- Cu2GaAlSe4 (space group No. 82): r2SCAN formation energy from the elements -0.66 eV per atom